First-principles data

Compound, Space group, Method, EFG tensor eigenvalue Vzz for Ba [×10²¹ V/m²], Ba quadrupolar asymmetry parameter ηQ, Magnitude of e²qQ/h at the Ba site [MHz], Highest-frequency Ba NQR line [MHz], EFG tensor eigenvalue Vzz for Ti [×10²¹ V/m²], Ti quadrupolar asymmetry parameter ηQ
BaTiGeO5, C2/c, r²SCAN, 16.2, 0.08, 92.5, 46.3, -9.77, 0.58